La3 P2 Se1 (#164) by r²SCAN+rVV10 -> interband part of Im ε(ω) at a photon energy of 3 eV 5.9, interband part of Im ε(ω) at a photon energy of 5 eV 6.9
Ti5Co3 (P4/mmm) by PET-OMat-S (machine-learned potential) -> lowest q = 0 optical phonon frequency ν$_{opt}$ (minus sign if imaginary) 79.94 cm^-1
Cu2Ag3Au4 (C2/m) by r2SCAN meta-GGA -> ΔH$_{f}$ 0.0 eV per atom
PbF$_{2}$ (lead difluoride) (#225), (111) surface, F termination above Pb by r2SCAN meta-GGA -> F surface-atom displacement along the outward normal, referenced to the slab center -0.26 Å
C$_{11}$H$_{8}$BrN$_{3}$O (#2) by r²SCAN+rVV10 -> average volume of carbon atoms by Bader partitioning 9.5 Å3, average volume of hydrogen atoms by Bader partitioning 5.7 Å3, average volume of oxygen atoms by Bader partitioning 16.8 Å3, average volume of nitrogen atoms by Bader partitioning 14.6 Å3, average volume of bromine atoms by Bader partitioning 34.6 Å3
rubidium sodium gold fluoride (Rb$_{2}$NaAuF$_{6}$) (#87) by r2SCAN meta-GGA -> minimum Au–F interatomic distance 1.94 Å, minimum Na–F interatomic distance 2.22 Å, minimum Rb–F interatomic distance 2.92 Å
Ti-Mn-Fe compound TiMnFe$_{4}$ (#216) by r2SCAN meta-GGA -> G 86 GPa, E-modulus 218 GPa
In-Ga compound In$_{2}$Ga (#12) by r2SCAN meta-GGA -> absorption cross section per unit volume of a small sphere in water from 400 to 700 nm 4.2 μm²/μm³, absorption cross section per unit volume of a small sphere in water from 700 to 1350 nm 1.1 μm²/μm³
rubidium promethium thulium sulfide (Rb$_{4}$Pm$_{3}$TmS$_{8}$) (#166) by r²SCAN+rVV10 -> V/N 28 Å^3/atom
YScAu6 (Pmm2) by r2SCAN meta-GGA -> C11 184 GPa, C12 96.0 GPa, C13 92.9 GPa, C22 136 GPa, C23 109 GPa, C33 200 GPa
Ca2Ge (Pnma), at 600 K by r2SCAN meta-GGA -> cubic anharmonicity of the forces at classical thermal amplitudes as a percentage of the harmonic term 25, % of heat-carrying phonon scattering from 4ph processes 15, tunnelling contribution as a percentage of thermal conductivity 26
tantalum zinc aluminum carbide (Ta$_{4}$ZnAlC$_{2}$) (#187) by r2SCAN meta-GGA -> Fermi-level density of states 0.37 per eV per atom
yttrium scandium indium nitride (YScIn$_{2}$N$_{4}$) (#99) by GGA-PBEsol -> effective mass of electrons 0.28 mₑ
nickel boride (NiB$_{4}$) (#166) by MACE-MPA-0 (machine-learned potential) -> bulk modulus K 225 GPa
Cd1 Mg1 P4 Si2 (#82), point defect Si$_\text{Mg}$, growth conditions giving the lowest defect formation energy by r²SCAN with HSE06 band edges -> formation energy (E$_{F}$ = E$_{g}$/2) 1.02 eV
MgSnBr6 (R-3), +3% biaxial strain in the (0001) plane by r2SCAN meta-GGA -> energy difference ΔE with respect to the unstrained lattice 5.493 meV per atom, mean in-plane stress σ$_{∥}$ (positive = tensile) 0.927 GPa
YZnPS (R-3m) by DFT-LDA -> V/N 20 Å^3/atom
KIn4 (I4/mmm) by r2SCAN meta-GGA -> ρλ along the worst axis 60.1 ×10⁻¹⁶ Ω m²
Al2 Mg3 O12 Si3 (#230), point defect Li$_\text{Mg}$ by DD-RSH-CAM (remark: further charges may be stable) -> (0/−) thermodynamic transition level above the valence band edge 2.36 eV, (0/−) thermodynamic transition level below the conduction band edge 6.88 eV
ZrNi6P4 (P-6m2) by HSE06 hybrid DFT (remark: doubtful: it includes the strain energy of another functional's geometry) -> ΔH$_{f}$ -0.7 eV per atom
Fe(BF$_{4}$)$_{2}$ (ferrous fluoroborate) (#12) by r²SCAN+U+rVV10 -> site-averaged Fe spin moment (incl. induced contributions) 4 Bohr magnetons
amorphous germanium-tellurium (20 at.% Ge and 80 at.% Te) by HSE06 hybrid DFT (remark: a learned potential made the glass) -> calculated E$_{g}$ excluding tail states 1.271 eV
Cs3As (P63cm) by r²SCAN+rVV10 -> energy above the ground-state hull 0.0 meV per atom, atomization energy per atom 1.81 eV per atom, D$_{calc}$ 4.33 g/cm³
S (C2) by QSGW with the vertex -> vertex-corrected QSGW band gap 4.20 eV, minimum direct band gap from QSGW with vertex corrections 4.24 eV; vs observed: S (native sulfur, Fddd): band gap 2.6 eV (approximate)
β-tin(II) selenide by HSE06 with spin–orbit coupling -> thermoelectric power of the undoped crystal at 300 K 170 μV K⁻¹, thermoelectric power of the undoped crystal at 600 K 79 μV K⁻¹, thermoelectric power of the undoped crystal at 900 K 36 μV K⁻¹
BaYAuSeS2 (Cmcm) by r²SCAN+rVV10 -> ΔH$_{f}$ -1.8 eV per atom
strontium zirconium oxide (Sr$_{2}$Zr$_{3}$O$_{8}$) (#12) by r2SCAN meta-GGA -> C11 156 GPa, C12 58.7 GPa, C13 77.1 GPa, C22 233 GPa, C23 105 GPa, C33 201 GPa
V-Cr-Pd compound VCr$_{2}$Pd$_{8}$ (#12) by r2SCAN meta-GGA -> EFG V$_{zz}$ (V) 0.73 ×10²¹ V/m², η of the EFG at V 0.98, abs(C$_{Q}$) for V 0.923 MHz, highest V NQR frequency 0.178 MHz, EFG V$_{zz}$ (Cr) 0.75 ×10²¹ V/m², η of the EFG at Cr 0.91
rock-salt sodium bromide (#225) by r²SCAN and r²SCAN+rVV10 -> maximum polar-mode LO frequency ω$_{LO}$ 214 cm^-1; vs observed: zone-centre LO phonon 207 cm⁻¹ (NaCl structure, 295 K, inelastic neutron scattering)
lithium barium silver arsenide (LiBaAgAs$_{2}$) (#119) by r2SCAN meta-GGA -> η of the EFG at Ag 0.00, EFG V$_{zz}$ (As) 27.9 ×10²¹ V/m², η of the EFG at As 0.59, abs(C$_{Q}$) for As 210 MHz, highest As NQR frequency 111 MHz
W-Ni-Ir-Co compound WNiIrCo (#40) by MACE-MPA-0 (machine-learned potential) -> ΔH$_{f}$ -0.2 eV per atom
Ga3 O7 P1 (#160), same cell size and shape as Al$_{3}$PO$_{7}$ by DD-RSH-CAM -> calculated band gap E$_{g}$ 8.6 eV